DFT results

GGA-PBEsol run on rhombohedral YNiAl₄Si₂ [R3̄m] finished: enthalpy of formation = -0.47 eV/atom
r2SCAN meta-GGA run on rhombohedral Fe₃AlC [R3̄m], (011̄2) surface, terminated by a half layer of Fe over FeAlC finished: change in distance of the outermost Fe atoms from the slab midplane on relaxation = -0.16 Å